{"formula": "Sr2Y4Cu2Fe2O13", "sg": "C2/c", "xc": "r2SCAN+U", "n(O 2p) per atom summed over filled states": 5.1, "barycentre of the filled part of the O 2p band referenced to the valence band edge E_v [eV]": -2.60}
{"formula": "LiPd2O4", "sg": "Imma", "xc": "DFT-r2SCAN", "n(Pd 4d) per atom summed over filled states": 8.0, "barycentre of the filled part of the Pd 4d band referenced to the valence band edge E_v [eV]": -3.96, "n(O 2p) per atom summed over filled states": 4.9, "barycentre of the filled part of the O 2p band referenced to the valence band edge E_v [eV]": -4.07}
{"formula": "Cs6U5O12(AsO4)4", "sg": "P-1", "xc": "DFT-r2SCAN", "n(Cs 5p) per atom summed over filled states": 5.9, "barycentre of the filled part of the Cs 5p band referenced to the valence band edge E_v [eV]": -6.08, "n(U 6d) per atom summed over filled states": 1.7, "barycentre of the filled part of the U 6d band referenced to the valence band edge E_v [eV]": -3.23, "n(U 5f) per atom summed over filled states": 2.6, "barycentre of the filled part of the U 5f band referenced to the valence band edge E_v [eV]": -1.74}
{"formula": "CrNiPt6", "sg": "P4/mmm", "xc": "DFT-r2SCAN", "n(Cr 3d) per atom summed over filled states": 4.9, "occupied Cr 3d band center relative to the Fermi level [eV]": -2.24, "n(Ni 3d) per atom summed over filled states": 8.7, "occupied Ni 3d band center relative to the Fermi level [eV]": -1.99, "n(Pt 5d) per atom summed over filled states": 8.9, "occupied Pt 5d band center relative to the Fermi level [eV]": -3.68}
{"formula": "GdCuO2", "sg": "P63/mmc", "xc": "DFT-r2SCAN", "n(O 2p) per atom summed over filled states": 5.0, "barycentre of the filled part of the O 2p band referenced to the valence band edge E_v [eV]": -3.50}
{"formula": "Cs2SnI4Br2", "sg": "C2/m", "xc": "r2SCAN+rVV10", "n(Cs 5p) per atom summed over filled states": 6.0, "barycentre of the filled part of the Cs 5p band referenced to the valence band edge E_v [eV]": -7.35, "n(Sn 5s) per atom summed over filled states": 1.3, "barycentre of the filled part of the Sn 5s band referenced to the valence band edge E_v [eV]": -7.51, "n(Sn 5p) per atom summed over filled states": 2.0, "n(I 5p) per atom summed over filled states": 5.4}
{"formula": "Y4IrTeSe2", "sg": "P2/m", "xc": "r2SCAN+rVV10", "n(Te 5p) per atom summed over filled states": 4.5, "occupied Te 5p band center relative to the Fermi level [eV]": -4.24, "n(Se 4p) per atom summed over filled states": 4.7, "occupied Se 4p band center relative to the Fermi level [eV]": -4.41}
{"formula": "Cs4CuAgAs2", "sg": "C2/m", "xc": "r2SCAN+rVV10", "n(As 4s) per atom summed over filled states": 1.8, "barycentre of the filled part of the As 4s band referenced to the valence band edge E_v [eV]": -9.73, "n(As 4p) per atom summed over filled states": 4.6, "barycentre of the filled part of the As 4p band referenced to the valence band edge E_v [eV]": -1.35}